We ran revTPSS on Al1 Co1 Ni1 [No. 107] (remark: another spin order may be lower) and found that its net magnetic moment is 1.31 μB per formula unit.

When Al4 In3 Mg1 N12 Sb1 Sn1 Zn2 [No. 1] is calculated with r2SCAN, the net magnetic moment is 0.00 μB per formula unit.

We ran r2SCAN+rVV10 on N1 Zn2 Zr4 [No. 227] and found that its net magnetic moment is 0.00 μB per formula unit.